1. Nb5S4 (I4/m): r2SCAN meta-GGA ωp 3.10 eV, Fermi velocity vF (rms) 3.46 ×10⁵ m/s, ρ0 × λ 20.8 ×10⁻¹⁶ Ω m², minimum unscreened plasma frequency 2.58 eV, Drude plasma energy (maximum over directions) 3.94 eV, ρλ along the most favorable axis 13.5 ×10⁻¹⁶ Ω m²
2. Mo3TiC2Sn2 (P3m1): PBEsol+SOC theoretical band gap Eg 0.0 eV
3. LaPtZn2 (R3m): vdW-DF-C09 E_form -0.6 eV/atom
4. AuTeI (P2_1/c), holes: HSE06 + spin-orbit coupling thermopower at 600 K for a doping level of 1e+18 cm⁻³ 622 μV K⁻¹, thermopower at 600 K for a doping level of 1e+19 cm⁻³ 424 μV K⁻¹, thermopower at 600 K for a doping level of 1e+20 cm⁻³ 233 μV K⁻¹, thermopower at 600 K for a doping level of 1e+21 cm⁻³ 92 μV K⁻¹
5. K2H4TeO6 (C2/c): r2SCAN+rVV10 average Bader charge of K 0.88 e, average Bader charge of H 0.62 e, average Bader charge of Te 3.41 e, average Bader charge of O -1.28 e
6. ordered Ba0.5Ca0.5As (P-6m2): r2SCAN meta-GGA atomic volume 32 A^3/atom
7. HgZn4Te5 (I-4m2), at 8 GPa: HSE06 hybrid DFT atomic volume 27 A^3/atom
8. Y4GePSe2 (P2/m): r2SCAN meta-GGA ε1 at 633 nm 5.9, absorptive part ε2 of the complex permittivity for 633 nm light 8.0
9. KVOF4 (P2_1/c): r2SCAN + spin-orbit coupling valence-band spin splitting 0.00 meV, VB spin-splitting coefficient α 0.00 eV Å, conduction-band spin splitting 0.00 meV, SOC-induced spin-splitting parameter α (conduction band) 0.00 eV Å
10. ScMnRuAl (F-43m): r2SCAN meta-GGA 3d-projected electron count per Sc site in the occupied bands 2.0, DOS-weighted average of E − E_VBM over occupied Sc 3d states -2.37 eV, 3d-projected electron count per Mn site in the occupied bands 5.6, DOS-weighted average of E − E_VBM over occupied Mn 3d states -3.55 eV, 4d-projected electron count per Ru site in the occupied bands 7.6, DOS-weighted average of E − E_VBM over occupied Ru 4d states -2.38 eV
11. amorphous silicon-oxygen (33.3 at.% Si and 66.7 at.% O), chlorine at the oxygen position: HSE06 hybrid DFT (remark: this method missed its lab check; a learned potential made the glass; HSE06 spreads holes too much in silica) σ[ε_vert(-1→0) − E_VBM] over sites 0.08 eV
12. CsLiBaI4 (P2_1/m): r2SCAN+rVV10 mean Cs Bader volume 41.5 Å3, mean Li Bader volume 3.8 Å3, mean Ba Bader volume 29.5 Å3, mean I Bader volume 55.7 Å3